First-principles data

With r²SCAN+SOC, we obtain for SiTeZr in P4/nmm (remark: The undoped crystal's own electrons and holes change the coefficient by 10 μV/K or more up to 10²¹ per cm³ at 300 K, up to 10²¹ at 600 K and up to 10²¹ at 900 K, and the second set's often at heavier doping and lower temperature too. Those values, of which some even have their sign reversed, hang on the overlap, and on giving electrons and holes the same relaxation time. r2SCAN can close a real gap. HSE06 gives these bands no gap) a undoped Seebeck coefficient (900 K) of -8 μV/K.
With hybrid DFT (HSE06), we obtain for an O dopant on a S site adjacent to a C dopant on a S site (OS–CS) in molybdenite (MoS₂) in P6₃/mmc (remark: C_S–O_S(0) has its parts in two layers; shallow levels aren't counted) a highest stable charge of 0 e.
With DFT (r2SCAN), we obtain for N₄NbZr₃ in R-3m an electrons per atom (filled shells, Zr 4d) of 2.4, a band centre from the Fermi level (filled shells, Zr 4d) of -4.45 eV, an electrons per atom (filled shells, Nb 4d) of 3.5, a band centre from the Fermi level (filled shells, Nb 4d) of -4.06 eV, an electrons per atom (filled shells, N 2p) of 4.1 and a band centre from the Fermi level (filled shells, N 2p) of -5.59 eV.
With r²SCAN+U, we obtain for Cs₂MnO₄ in Pnma a gap slope with pressure of -16.6 meV/GPa, a theoretical gap slope with log volume of 0.43 eV, a theoretical least direct gap slope with log volume of 0.43 eV, a log moment slope with log volume of 0.09 and a hydrostatic bulk modulus of 25.6 GPa.
Calculations on a sheet of CoSe in R-3m (number of layers: 2) with DFT (LDA) yield a cleavage energy of 0.22 J/m2.
With DFT (r2SCAN), we obtain for TiAl3-type Pd₃Ta a phonon-limited resistivity at 300 K of 9.8 μΩ cm.
Calculations on Ag₂F₄Pd in P2₁/c with DFT (r2SCAN) yield an electron density of states mass of 2.5 m_e, an effective density of conduction states at 300 K of 9.8e+19 per cm³, a distance to the next conduction band of 0.26 eV, a hole mass of 2.2 m_e, a hole density of states mass of 2.1 m_e and an effective density of valence states at 300 K of 7.8e+19 per cm³.
Calculations on As₂Se₄Sn in R-3m with r²SCAN+rVV10 yield a density of 5.778 g/cm³, a mean distance to the nearest neighbour of 2.735 Å, a lattice constant a of 3.888 Å, a lattice constant c of 38.50 Å and a mean distance from the As site to its 6 nearest neighbours of 2.739 Å.
With r²SCAN+rVV10, we obtain for Hg2SnSiAs4 in I-4 a rms displacement along one axis at 298 K (Hg) of 0.174 Å, a rms displacement along one axis at 298 K (Sn) of 0.108 Å, a rms displacement along one axis at 298 K (Si) of 0.100 Å and a rms displacement along one axis at 298 K (As) of 0.117 Å.
With r²SCAN+SOC, we obtain for electrons in RhSnTe in P2₁/c (remark: The undoped crystal's own electrons and holes change the coefficient by 10 μV/K or more up to 10¹⁸ per cm³ at 300 K, up to 10¹⁹ at 600 K and up to 10²⁰ at 900 K, and the second set's often at heavier doping and lower temperature too. Those values, of which some even have their sign reversed, hang on the gap, and on giving electrons and holes the same relaxation time. r2SCAN usually makes a gap too narrow. HSE06 gives these bands a gap of 0.49 eV) a highest power factor over relaxation time (300 K) of 19 ×10¹⁰ W/(m K² s), a highest power factor over relaxation time (600 K) of 52 ×10¹⁰ W/(m K² s) and a highest power factor over relaxation time (900 K) of 77 ×10¹⁰ W/(m K² s).
Calculations on O₂SbTl in C2/c with r²SCAN+rVV10 yield a hole density of states mass of 2.0 m_e, an effective density of valence states at 300 K of 7e+19 per cm³ and a distance to the next valence band of 1.19 eV.
Experimentally, GeO2 (phase not stated) has a density of 4.25 g/cm³. Experimentally, GeO2 (tetragonal, P42/mnm) has a cohesive energy of 4.9919 eV per atom (0 K). Calculations on GeO2 in Cc with DFT (r2SCAN) yield an energy above hull of 90 meV/atom, a cohesive energy of 4.92 eV/atom and a density of 3.59 g/cm³.
With hybrid DFT (HSE06), we obtain for CsLiCu2Br4 in I222 (+0.5% uniaxial strain along [100]) a theoretical smallest direct gap of 4.288 eV.
Calculations on a ruthenium(10-10) contact to germanium selenide monolayer with r²SCAN+rVV10 (remark: the sheet didn't stay whole) yield a unrelaxed work of separation of 3.95 J/m², a work function of the contact of 4.84 eV and a change of vacuum level on adding the sheet of -0.792 eV.
With r²SCAN+rVV10, we obtain for I₆InSrTl₂ in R3 a mean electron effective mass of 10.00 m_e.
In the lab, La2O3 (A-type, P-3m1) shows a formation enthalpy of -1793.7 kJ/mol, or -3.7181 eV/atom (298 K). Calculations on La₂O₃ in R-3 with DFT (r2SCAN) yield a formation energy of -3.58 eV/atom.
Calculations on Pd₅ScSn in P4/mmm with DFT (r2SCAN) yield a mean Bader charge (Sc) of 1.67 e, a mean Bader charge (Pd) of -0.48 e and a mean Bader charge (Sn) of 0.75 e.
With DFT (PBEsol), we obtain for neutral Si on the Sn site (SiSn) (site 4 of 5) in GeSi₆Sn₅ in Cm (supercell size: 36 atoms) a density of states within about 0.4 eV of the Fermi level of 0.120 states/eV per atom.
With DFT (r2SCAN), we obtain for Ba₂In₃Pt₂Sn in Cm a bulk modulus of 54 GPa.
Calculations on OTl₂ in R-3m with hybrid DFT (HSE06) yield a theoretical band gap of 1.00 eV.
Calculations on AsHfSbTi in P6₃mc with DFT (r2SCAN) yield an elastic constant (C11) of 174 GPa, an elastic constant (C12) of 73.2 GPa, an elastic constant (C13) of 89.0 GPa, an elastic constant (C33) of 187 GPa and an elastic constant (C44) of 110 GPa.
With PBEsol+DMFT, we obtain for Co₃Ni₅ in P4/mmm a largest lasting moment of a d shell in the paramagnet of 1.047 μB, a largest instantaneous moment of a d shell of 1.675 μB and a mass enhancement of the quasiparticles of 2.410.
With SOGGA, we obtain for AuCl₂IK₃Rb in Pm (remark: doubtful: it includes the strain energy of another functional's geometry) an energy of mixing from Rb4AuICl2 and K4AuICl2 in the P2/m structure of 3.717 meV/atom.
With DFT (r2SCAN), we obtain for MgO₆Ra₂U in Fm-3m a mean Bader charge (Ra) of 1.63 e, a mean Bader charge (Mg) of 1.76 e, a mean Bader charge (U) of 2.88 e and a mean Bader charge (O) of -1.32 e.